First-principles data

DFT (r2SCAN) predicts that YHf₃N₄ (yttrium hafnium nitride) (P6₃/mmc) has a conventional cell volume of 195.7 Å³ and a number of formula units Z of 2.

DFT-PBE predicts that K₂SBr₃I₃ (R3m) has a conventional cell volume (hexagonal axes, 27 atoms) of 1015 Å³.

r2SCAN+rVV10 predicts that Hf₅Si₃N (Cmcm) has a unit cell volume (Z = 4) of 582.8 Å³.

optB86b-vdW gives Pd3P2S8 (P-3m1) a unit-cell volume of 297.2 Å³ and a number of atoms in the cell of 13.

DFT-PBEsol predicts that GeSi₄C (Imm2) has a unit cell volume of 199.8 Å³ and a number of formula units Z of 2.

r2SCAN+U+rVV10 gives MgNiO₂ (magnesium nickel oxide) (R3̄m) a volume of the conventional unit cell (hexagonal axes, Z = 3) of 109.7 Å³.

DFT (r2SCAN) predicts that BaAu₂Sn₂ intermetallic (P4/nmm) has a unit cell volume (Z = 2) of 263.2 Å³.

DFT (LDA) gives GaAsS₃Se (P1) a cell volume V of 135.1 Å³, a number of atoms in the cell of 6 and a volume per atom of 22.52 Å³.

r2SCAN+rVV10 predicts that ScAl₃N₄ (scandium aluminum nitride) (Cm) has a unit cell volume of 180.8 Å³ and a number of formula units Z of 2.

DFT-PBEsol predicts that InGa₃P₃Sb (Cm) has a cell volume V of 375.1 Å³ and a number of formula units Z of 2.

r2SCAN+D3(BJ)-ATM predicts that Sc2BiSbSe6 (Cm) has a volume of the unit cell of 521.2 Å³ and a number of atoms in the cell of 20.

PET-OMAD-S (machine-learned potential) predicts that K2NbBiO6 (Fm-3m) has a cell volume (Z = 4) of 543.8 Å³.

DFT-PBEsol gives Sr2RuPbO6 (P4/mmm) a cell volume of 138.0 Å³ and a number of formula units Z of 1.

vdW-DF-C09 predicts that KMg4Sb3 (R-3m) has a cell volume V (hexagonal axes) of 720.6 Å³ and a number of formula units Z of 3.

PET-OMat-S (machine-learned potential) predicts that YNbC₂ (yttrium niobium carbide) (R3̄m) has a unit-cell volume (hexagonal axes, Z = 3) of 159.8 Å³.

vdW-DF-cx gives CsCl-type ScPt a unit cell volume (2 atoms) of 34.76 Å³ and a volume per atom of 17.38 Å³.